Computed values

1. amorphous Se0.56Ge0.27Te0.17: r²SCAN+rVV10 (remark: a learned potential made the glass) phonon heat capacity Cv(500 K) in the harmonic approximation 0.286 J g⁻¹ K⁻¹, phonon heat capacity Cv(600 K) in the harmonic approximation 0.288 J g⁻¹ K⁻¹
2. amorphous Zr0.56Ti0.44O2: r²SCAN+rVV10 (remark: a learned potential made the glass) phonon heat capacity Cv(100 K) in the harmonic approximation 0.193 J g⁻¹ K⁻¹, phonon heat capacity Cv(150 K) in the harmonic approximation 0.314 J g⁻¹ K⁻¹, phonon heat capacity Cv(200 K) in the harmonic approximation 0.410 J g⁻¹ K⁻¹, phonon heat capacity Cv(250 K) in the harmonic approximation 0.481 J g⁻¹ K⁻¹, phonon heat capacity Cv(300 K) in the harmonic approximation 0.533 J g⁻¹ K⁻¹, phonon heat capacity Cv(400 K) in the harmonic approximation 0.599 J g⁻¹ K⁻¹
3. amorphous Al0.67Hf0.17La0.16O1.59: r²SCAN+rVV10 (remark: a learned potential made the glass) phonon heat capacity Cv(100 K) in the harmonic approximation 0.171 J g⁻¹ K⁻¹, phonon heat capacity Cv(150 K) in the harmonic approximation 0.269 J g⁻¹ K⁻¹, phonon heat capacity Cv(200 K) in the harmonic approximation 0.351 J g⁻¹ K⁻¹, phonon heat capacity Cv(250 K) in the harmonic approximation 0.416 J g⁻¹ K⁻¹, phonon heat capacity Cv(300 K) in the harmonic approximation 0.467 J g⁻¹ K⁻¹, phonon heat capacity Cv(400 K) in the harmonic approximation 0.536 J g⁻¹ K⁻¹
4. Fe0.64B0.27Hf0.09 glass: DFT (r2SCAN) (remark: a learned potential made the glass) phonon heat capacity Cv(100 K) in the harmonic approximation 0.192 J g⁻¹ K⁻¹, phonon heat capacity Cv(150 K) in the harmonic approximation 0.272 J g⁻¹ K⁻¹, phonon heat capacity Cv(200 K) in the harmonic approximation 0.323 J g⁻¹ K⁻¹, phonon heat capacity Cv(250 K) in the harmonic approximation 0.357 J g⁻¹ K⁻¹, phonon heat capacity Cv(300 K) in the harmonic approximation 0.380 J g⁻¹ K⁻¹, phonon heat capacity Cv(400 K) in the harmonic approximation 0.407 J g⁻¹ K⁻¹
5. amorphous silicon oxynitride (N/(N+O) = 0.83): r²SCAN+rVV10 (remark: a learned potential made the glass) phonon heat capacity Cv(100 K) in the harmonic approximation 0.162 J g⁻¹ K⁻¹, phonon heat capacity Cv(150 K) in the harmonic approximation 0.312 J g⁻¹ K⁻¹, phonon heat capacity Cv(200 K) in the harmonic approximation 0.454 J g⁻¹ K⁻¹, phonon heat capacity Cv(250 K) in the harmonic approximation 0.579 J g⁻¹ K⁻¹, phonon heat capacity Cv(300 K) in the harmonic approximation 0.686 J g⁻¹ K⁻¹, phonon heat capacity Cv(400 K) in the harmonic approximation 0.848 J g⁻¹ K⁻¹
6. amorphous silicon yttrium aluminum oxynitride (Y/(Si+Y+Al) = 0.27, Al/(Si+Y+Al) = 0.08, N/(N+O) = 0.2): r²SCAN+rVV10 (remark: a learned potential made the glass) phonon heat capacity Cv(500 K) in the harmonic approximation 0.767 J g⁻¹ K⁻¹, phonon heat capacity Cv(600 K) in the harmonic approximation 0.811 J g⁻¹ K⁻¹
7. amorphous Si68H32 at 1.842 g/cm³: r²SCAN+rVV10 (remark: a learned potential made the glass; the alloy has partly unmixed) phonon heat capacity Cv(100 K) in the harmonic approximation 0.327 J g⁻¹ K⁻¹, phonon heat capacity Cv(150 K) in the harmonic approximation 0.508 J g⁻¹ K⁻¹, phonon heat capacity Cv(200 K) in the harmonic approximation 0.658 J g⁻¹ K⁻¹, phonon heat capacity Cv(250 K) in the harmonic approximation 0.771 J g⁻¹ K⁻¹, phonon heat capacity Cv(300 K) in the harmonic approximation 0.854 J g⁻¹ K⁻¹, phonon heat capacity Cv(400 K) in the harmonic approximation 0.963 J g⁻¹ K⁻¹
8. amorphous La0.6Al0.21Hf0.19O1.59: r²SCAN+rVV10 (remark: a learned potential made the glass) phonon heat capacity Cv(500 K) in the harmonic approximation 0.397 J g⁻¹ K⁻¹, phonon heat capacity Cv(600 K) in the harmonic approximation 0.408 J g⁻¹ K⁻¹